Computed values

Compound & Space group & Theory & Result \\
\hline
GaTa$_{4}$Te$_{2}$Se$_{2}$S$_{4}$ & Imm2 & optB88-vdW & cell volume V 610.6 Å³; number of atoms in the cell 26; volume per atom 23.49 Å³ \\
Zn$_{2}$HfSi & P4/mmm & r2SCAN & cell volume V (4 atoms) 61.56 Å³; volume per atom 15.39 Å³ \\
Pb$_{2}$Cs$_{4}$Cl$_{4}$I$_{3}$Br & Amm2 & PBEsol & cell volume V 1174 Å³; number of formula units Z 2 \\
ZrRuSi & P21/m & r2SCAN & cell volume V 96.89 Å³; number of atoms in the cell 6 \\
Ca3BPO3 & P63/mmc & SevenNet-0 (machine-learned potential) & cell volume V (Z = 2) 267.9 Å³; volume per atom 16.74 Å³ \\
WCu$_{2}$O$_{6}$ & P4$_{2}$/mnm & r2SCAN+U & cell volume V 184.3 Å³; number of formula units Z 2 \\
MgCd$_{6}$Se$_{3}$Te$_{4}$ & R3m & HSEsol & cell volume V (hexagonal axes) 1306 Å³; number of formula units Z 3 \\
CdMgSSe & P3m1 & RPBE+U & cell volume V (4 atoms) 109.3 Å³ \\
Zn$_{3}$SnO$_{4}$ & P3m1 & LDA & cell volume V (8 atoms) 102.9 Å³ \\
CoMn2O4 & I41/a & r2SCAN+U & cell volume V 301.8 Å³; number of formula units Z 4 \\
ZnIn & P63/mmc & SCAN+rVV10 & cell volume V 81.36 Å³; number of atoms in the cell 4 \\
WGe$_{2}$ & I4/mmm & r2SCAN & cell volume V (6 atoms) 90.36 Å³ \\